Computed values

Calculations on Zr4RhCu (Cmmm) with DFT (PBEsol) yield a min. optical phonon freq. at Γ (imag. as negative) of 73.76 1/cm.
With rVV10, we obtain for LiSeO3F (C2/m) a min. optical phonon freq. at Γ (imag. as negative) of 32.16 1/cm.